ZrSSe [#156]; GFN1-xTB (tight binding) (remark: doubtful: it relaxed to a cell whose proportions differ from the given one's by over 8%); cell volume (3 atoms): 68.93 Å³; volume per atom: 22.98 Å³
Mo3W3Sn2 [#148]; r²SCAN; cell volume (hexagonal axes): 797.1 Å³; number of formula units Z: 6